Simulation summary

- Fm-3m PtSn2(111) on P-3m1 CaMg2N2(0001): r2SCAN+rVV10 with HSE06 band edges (remark: this method failed a lab check: a barrier's change between two metals on one substrate) Schottky barrier Φn 2.13 eV, Schottky barrier Φp 1.18 eV
- HT-lithium cobaltate, valence-band holes: HSE06 + spin-orbit coupling thermopower at 600 K for a doping level of 1e+18 cm⁻³ 841 μV K⁻¹, thermopower at 600 K for a doping level of 1e+19 cm⁻³ 643 μV K⁻¹, thermopower at 600 K for a doping level of 1e+20 cm⁻³ 445 μV K⁻¹, thermopower at 600 K for a doping level of 1e+21 cm⁻³ 246 μV K⁻¹
- I-copper tungsten sulfide, S monovacancy (VS), Δμ at the growth limit of lowest defect ΔHf: r2SCAN+rVV10 with HSE06 band edges defect formation energy E^f for a mid-gap Fermi level 3.01 eV
- GaAsO₃ [Cm]: r2SCAN energy separation ΔE to the next valence band 0.84 eV
- α-CaAlF5 [C2/c], Si on Al's site: r2SCAN with HSE06 band edges trap level Et − Ev (+/-) 7.83 eV, trap depth Ec − Et (+/-) 1.80 eV
- GaLu₄Cd₃ [P4/mmm]: r2SCAN reflectance at 589 nm 58.57 %, refractive index at 589 nm 2.760, k (589 nm) 3.537, refractive index at 193 nm 1.438, k (193 nm) 1.677
- Hf₂CN₄ [P3̄m1], Al substitutional on Hf (AlHf): HSE06 (remark: further charges may be stable) trap level Et − Ev (+/-) 0.33 eV, trap depth Ec − Et (+/-) 3.21 eV
- tetragonal yttrium disilicide: r2SCAN (remark: metallic, and in good metals electrons carry most of the heat) electronic thermal conductivity at room temperature from the Wiedemann–Franz law (PBEsol) 27 W m⁻¹ K⁻¹, Pugh ratio (K/G) 4.63, longitudinal wave speed cL 5.33 km s⁻¹, shear sound velocity 2.18 km s⁻¹, average sound velocity 2.47 km s⁻¹, T_Debye 275 K, lower limit of lattice thermal conductivity 0.75 W m⁻¹ K⁻¹